Computed values

Crystal  Functional  Interface energy [J/m²]
Be on InGaP2(110)  r2SCAN  1.60
film of VNi3 on GaAs(110)  r2SCAN  0.93